Calculated properties

Calculations on monoclinic LuThPt2 (space group P2_1/m) with r²SCAN yield a net magnetic moment of 0.00 μB/formula unit.
With r2SCAN+rVV10, we obtain for trigonal La2CCl2 (space group P-3m1) a net magnetic moment of 0.00 μB/formula unit.
Calculations on tetragonal AgBiF4 (space group I4_1/amd) with r2SCAN+rVV10 yield a net magnetic moment of 0.00 μB/formula unit.
Calculations on orthorhombic Pr2SiB5 (space group Cmmm) with GGA-PBE (remark: 4f moments left out) yield a net magnetic moment of 0.00 μB/formula unit.
Calculations on rhombohedral TlPb3HfNb3O13 (space group R3) with r²SCAN yield a net magnetic moment of 0.00 μB/formula unit.
Calculations on tetragonal GdOs2Si2 (space group I4/mmm) with r2SCAN+rVV10 yield a net magnetic moment of 7.2 μB/formula unit.
With HSE, we obtain for tetragonal Nb3FeRh2 (space group P4/mmm) (remark: another spin order may be lower) a net magnetic moment of 2.59 μB/formula unit.
With r2SCAN+rVV10, we obtain for rhombohedral carbon dioxide (CO2) (space group R-3c) a net magnetic moment of 0.00 μB/formula unit.
Calculations on K2COS2·2H2O (space group P1) with r²SCAN yield a net magnetic moment of 0.00 μB/formula unit.
With r2SCAN+rVV10, we obtain for monoclinic Ag5MnTe6 (space group C2/m) a net magnetic moment of 3.7 μB/formula unit.
Calculations on orthorhombic SrCa3O4 (space group Cmmm) with HSE yield a net magnetic moment of 0.00 μB/formula unit.
With r²SCAN, we obtain for tetragonal ScTiRu4AlSi (space group P4/mmm) a net magnetic moment of 0.00 μB/formula unit.